Computed values

Zr$_{4}$Pt$_{3}$NiGe$_{4}$ (No. 160) / DFT (r2SCAN) / cell volume (hexagonal axes): 680.6 Å³ / number of atoms in the cell: 36
Li$_{3}$ScAs$_{2}$ (No. 164) / DFT (PBEsol) / cell volume (Z = 1): 93.22 Å³
MgYAl (P-62m) / r2SCAN+SOC / cell volume: 213.5 Å³ / number of atoms in the cell: 9 / volume per atom: 23.72 Å³
TlZnSbBr$_{6}$ (No. 149) / hybrid DFT (HSE06) / cell volume (Z = 1): 319.9 Å³
BiGa(BO$_{3}$)$_{2}$ (No. 148) / hybrid DFT (HSE06) / cell volume (hexagonal axes, 30 atoms): 318.0 Å³
antiperovskite Mg$_{3}$NBi / PET-OMat-S+D3(BJ) (machine-learned potential) / cell volume (Z = 1): 83.57 Å³ / volume per atom: 16.71 Å³
InAl$_{2}$ (No. 139) / DFT-LDA / cell volume (6 atoms): 113.1 Å³
Sr3BiGaO6 (P21/c) / DFT (r2SCAN) / cell volume (Z = 4): 676.7 Å³